With r2SCAN, we obtain for Ti2RuPdSb2 (I-42d) an elastic constant C11 of 210 GPa, an elastic constant C12 of 112 GPa, an elastic constant C13 of 113 GPa, an elastic constant C33 of 215 GPa, an elastic constant C44 of 62.5 GPa and an elastic constant C66 of 59.6 GPa.
With r2SCAN, we obtain for CaTa6C3S6 (C2/m) an elastic constant C11 of 253 GPa, an elastic constant C12 of 66.4 GPa, an elastic constant C13 of 41.5 GPa, an elastic constant C22 of 252 GPa, an elastic constant C23 of 41.5 GPa and an elastic constant C33 of 128 GPa.